Computed values

chalcopyrite MgSnP2, temperature: 300, grain: 20, mass of: P, mass: 74.9
functional: Boltzmann equation in r2SCAN+rVV10, with P's mass set to 74.9
directionally averaged κL at 300 K from the r2SCAN phonon BTE with one element's mass altered: 17.22 W/mK
lattice thermal conductivity along the most conductive direction at 300 K (BTE, r2SCAN, atomic mass of one element changed): 18.20 W/mK
lattice thermal conductivity along the least conductive direction at 300 K (BTE, r2SCAN, one element's atomic mass modified): 16.73 W/mK
ratio of maximum to minimum directional lattice thermal conductivity at 300 K from the Boltzmann transport equation with r2SCAN and an altered atomic mass for one element: 1.09
r2SCAN BTE isotope-pure κph at T = 300 K, averaged over directions, with one element assigned a different mass: 17.61 W/mK
mean phonon Γ/ω at 300 K (r2SCAN BTE, atomic mass of one species altered): 0.58 %

Cu2CdSnSeS3 (Cm), temperature: 300, mass of: Cu, mass: 6.9
functional: Boltzmann equation in r2SCAN+rVV10, with Cu's mass set to 6.9
directionally averaged κL at 300 K from the r2SCAN phonon BTE with one element's mass altered: 6.40 W/mK
lattice thermal conductivity along the most conductive direction at 300 K (BTE, r2SCAN, atomic mass of one element changed): 7.93 W/mK
lattice thermal conductivity along the least conductive direction at 300 K (BTE, r2SCAN, one element's atomic mass modified): 5.08 W/mK
ratio of maximum to minimum directional lattice thermal conductivity at 300 K from the Boltzmann transport equation with r2SCAN and an altered atomic mass for one element: 1.56
r2SCAN BTE isotope-pure κph at T = 300 K, averaged over directions, with one element assigned a different mass: 6.55 W/mK
mean phonon Γ/ω at 300 K (r2SCAN BTE, atomic mass of one species altered): 3.00 %